{"formula": "rhombohedral Ni₃Au₃Te₈", "sg": "R3̄m", "xc": "r2SCAN+rVV10", "net magnetic moment [μB per formula unit]": 0.00}
{"formula": "orthorhombic SrCo₂GeN", "sg": "Cmcm", "xc": "DFT-r2SCAN", "net magnetic moment [μB per formula unit]": 0.00}
{"formula": "LiMnZrF7", "sg": "Cmcm", "xc": "PBE+U", "remark": "another spin order may be lower", "magnetic moment per formula unit [μB]": 5.0}
{"formula": "La2Ir5B4", "sg": "Fmmm", "xc": "DFT-r2SCAN", "net magnetic moment per formula unit [μB]": 0.00}
{"formula": "orthorhombic Y₃CrS₆", "sg": "Pnnm", "xc": "DFT-r2SCAN", "magnetic moment [μB/formula unit]": 3.0}
{"formula": "monoclinic HgIn₂Se₃", "sg": "C2/m", "xc": "r2SCAN+rVV10", "net magnetic moment [μB per formula unit]": 0.00}
{"formula": "kutnohorite CaMn(CO₃)₂", "xc": "r2SCAN+U", "total spin moment per formula unit [μB]": 0.00}
{"formula": "tetragonal Tl₁₁InI₈", "sg": "P4", "xc": "DFT-PBE", "magnetic moment per formula unit [μB]": 0.00}
{"formula": "cubic TbRh₂Zn", "sg": "Fm3̄m", "xc": "DFT-PBE", "remark": "4f moments left out", "net magnetic moment [μB per formula unit]": 0.00}
{"formula": "orthorhombic BiV₃O₆", "sg": "Pbcm", "xc": "r2SCAN+U+rVV10", "net magnetic moment per formula unit [μB]": 2.0}
{"formula": "SrCu2O3", "sg": "I41/amd", "xc": "r2SCAN+U", "magnetic moment [μB/formula unit]": 0.00}
{"formula": "PdTiS2", "sg": "P3m1", "xc": "r2SCAN+rVV10", "net moment [μB/formula unit]": 0.00}
{"formula": "FeAsSe", "sg": "P21/c", "xc": "r2SCAN+rVV10", "total magnetic moment per formula unit [μB]": 0.00}
{"formula": "triclinic Al(SO₄)F", "sg": "P1̄", "xc": "r2SCAN+rVV10", "total spin moment [μB/formula unit]": 0.00}
{"formula": "tetragonal Re₉Al₈Si₁₀", "sg": "P4/nmm", "xc": "DFT-r2SCAN", "total magnetic moment per formula unit [μB]": 0.00}
{"formula": "rhombohedral Nb₃InBi", "sg": "R3̄m", "xc": "r2SCAN+rVV10", "magnetic moment [μB per formula unit]": 0.00}
{"formula": "orthorhombic NaB₅C", "sg": "Pnma", "xc": "r2SCAN+rVV10", "total spin moment [μB/formula unit]": 0.00}
{"formula": "cubic TiTc₂Ga", "sg": "Fm3̄m", "xc": "DFT-PBEsol", "magnetic moment [μB/formula unit]": 0.00}
{"formula": "tetragonal Ta₈W", "sg": "I4/mmm", "xc": "DFT-r2SCAN", "net moment [μB per formula unit]": 0.00}
{"formula": "rhombohedral Nb₃Mo₃CoAg", "sg": "R3", "xc": "WC", "remark": "another spin order may be lower", "total spin moment [μB per formula unit]": 1.29}
{"formula": "tetragonal Co₄Ag₃", "sg": "I4/mmm", "xc": "DFT-r2SCAN", "remark": "doubtful: it relaxed to a cell whose proportions differ from the given one's by over 8%; another spin order may be lower", "net moment per formula unit [μB]": 7.61}
{"formula": "m-GaTe", "xc": "HSE06+D3", "magnetic moment [μB per formula unit]": 0.00}
{"formula": "Sc2CoAg", "sg": "P4/mmm", "xc": "SOGGA", "remark": "doubtful", "total spin moment [μB/formula unit]": 0.36}
{"formula": "trigonal TiNiCl₆", "sg": "P3̄1m", "xc": "vdW-DF-cx", "remark": "another spin order may be lower", "magnetic moment [μB per formula unit]": 2.0}